Q: What does GGA-PBEsol give for As₃BiGa₄ [P4̄3m, #215]?
A: The energy relative to the Amm2 order is -3.801 meV/atom.